Calculated properties

Crystal & Space group & Functional & ΔH$_{f}$ [eV atom⁻¹] \\
\hline
B3 BeTe & - & HSEsol & -0.5 \\
trigonal Rh$_{2}$Co & P-3m1 & r²SCAN & 0.0 \\
lutetium aluminum garnet (Al$_{5}$Lu$_{3}$O$_{12}$) & - & r²SCAN & -3.6 \\
tetragonal Mo$_{3}$TaTi$_{2}$ & P4mm & TM & -0.1 \\